r²SCAN gives the calcium titanium arsenide CaTiAs<sub>2</sub> (P4/nmm, no. 129) a conventional cell volume of 198.2 Å³ and a number of atoms in the cell of 8. DFT-LDA predicts that face-centered cubic Ir has a unit cell volume of 55.01 Å³ and a number of atoms in the cell of 4. r²SCAN+rVV10 predicts that pyrite-type PbO<sub>2</sub> (Pa-3, no. 205) has a unit-cell volume of 153.0 Å³ and a number of atoms in the cell of 12. MACE-MPA-0 (machine-learned potential) predicts that the barium magnesium germanide BaMgGe (P4/nmm, no. 129) has a cell volume V of 175.4 Å³, a number of formula units Z of 2 and a volume per atom of 29.24 Å³.